First-principles data

Formula & Space group & Case & Theory & Remark & Defect formation energy E^f for a mid-gap Fermi level [eV] \\
\hline
CuHg$_2$BS$_4$ & #82 & Cu vacancy ($\mathrm{V_{Cu}}$), at the chemical potential limit most favorable to the defect & r²SCAN with HSE06 band edges & - & 0.29 \\
gallium germanium telluride & #166 & Te vacancy ($\mathrm{V_{Te}}$), at the chemical potential limit most favorable to the defect & r²SCAN+rVV10 with HSE06 band edges & - & 1.89 \\
InSiO$_3$ & #162 & Cl dopant on an O site ($\mathrm{Cl_{O}}$), at the chemical potential limit most favorable to the defect & r²SCAN with HSE06 band edges & - & 1.45 \\
cadmium germanium nitride & #122 & Ge-on-Cd antisite ($\mathrm{Ge_{Cd}}$), atomic chemical potentials pinned by the products of host decomposition & r²SCAN with HSE06 band edges & further charges may be stable & -0.31 \\
Bi$_4$O$_7$ & #2 & Bi vacancy ($\mathrm{V_{Bi}}$), Wyckoff position 2i (0.48, 0.01, 0.76), chemical potentials set by the decomposition products & r²SCAN with HSE06 band edges & From another starting structure this defect rearranged the whole cell, so a lower form exists, its energies are upper limits, and its levels may be wrong & 2.77 \\
double perovskite Sr$_2$DyNbO$_6$ & - & N dopant on an O site ($\mathrm{N_{O}}$), 4e position (0.35, 0.23, 0.05), grown under conditions most conducive to this defect & r²SCAN with HSE06 band edges & - & 1.81 \\
La$_2$Cu$_2$O$_2$TeS & #99 & Te vacancy ($\mathrm{V_{Te}}$), at the chemical potential limit most favorable to the defect & r²SCAN with HSE06 band edges & - & 2.10 \\
alpha-germanium monotelluride & - & Ge-on-Te antisite ($\mathrm{Ge_{Te}}$), at the chemical potential limit most favorable to the defect & r²SCAN+rVV10 with HSE06 band edges & further charges may be stable & 0.66 \\
Mg$_4$CdS$_5$ & #119 & F dopant on a S site ($\mathrm{F_{S}}$), 4f site at (0, 0.5, 0.05), at the chemical potential limit giving the lowest defect formation energy & r²SCAN with HSE06 band edges & - & 1.11 \\
In$_2$Ti$_2$O$_7$ & #12 & Sn dopant on an In site ($\mathrm{Sn_{In}}$), at the chemical potential limit most favorable to the defect & r²SCAN with HSE06 band edges & further charges may be stable & -0.65 \\
double perovskite Ba$_2$ScTaO$_6$ & - & Ti dopant on a Ta site ($\mathrm{Ti_{Ta}}$), at the chemical potential limit most favorable to the defect & r²SCAN with HSE06 band edges & - & -0.69 \\
GaAlN2 & P3m1 & Si on Ga's site, in the growth that favours it most & r²SCAN with HSE06 band edges & - & -0.44 \\
Li$_4$Ca$_2$MgSi$_2$N$_6$ & #12 & La dopant on a Ca site ($\mathrm{La_{Ca}}$), at the chemical potential limit most favorable to the defect & r²SCAN with HSE06 band edges & further charges may be stable & 0.76 \\
CdAlAsSe & R3m & N on Se's site, in the growth that favours it most & r²SCAN+rVV10 with HSE06 band edges & - & 2.65 \\
β-Si3N4 & P63/m & Au on Si's site, in the growth that favours it most & r²SCAN with HSE06 band edges & - & 7.50 \\
AgCuZnSnTe$_4$ & #82 & Mg dopant on a Cu site ($\mathrm{Mg_{Cu}}$), at the chemical potential limit most favorable to the defect & r²SCAN+rVV10 with HSE06 band edges & - & 0.60 \\
InSiSe3 & P-31m & N on Se's site, in the growth that favours it most & r²SCAN+rVV10 with HSE06 band edges & - & 3.06 \\
MgCd$_4$S$_5$ & #82 & Mg-on-Cd antisite ($\mathrm{Mg_{Cd}}$), at the chemical potential limit most favorable to the defect & r²SCAN+rVV10 with HSE06 band edges & - & 0.08 \\
orthorhombic CaZrO3 & Pnma & Zr on Ca's site, in the growth that favours it most & r²SCAN with HSE06 band edges & further charges may be stable & -2.67 \\
Ba$_2$Ca(BO$_3$)$_2$ & #12 & Si dopant on a B site ($\mathrm{Si_{B}}$), at the chemical potential limit most favorable to the defect & r²SCAN with HSE06 band edges & - & 1.61 \\
marcasite-type ruthenium ditelluride & #58 & Br dopant on a Te site ($\mathrm{Br_{Te}}$), at the chemical potential limit most favorable to the defect & r²SCAN with HSE06 band edges & - & 1.57 \\
cuspidine-type Pr$_4$Ga$_2$O$_9$ & - & Ga self-interstitial ($\mathrm{Ga_{i}}$), at the chemical potential limit most favorable to the defect & r²SCAN with HSE06 band edges & further charges may be stable & 0.02 \\
Ti$_2$Rh$_2$SbAs & #6 & Rh vacancy ($\mathrm{V_{Rh}}$), 1a position (0.24, 0, 1.0), optimal growth conditions for forming this defect & r²SCAN with HSE06 band edges & further charges may be stable & 1.82 \\
Ba2HfSe2S2 & I4/mmm & interstitial H, in the growth that favours it most & r²SCAN+rVV10 with HSE06 band edges & - & 0.74 \\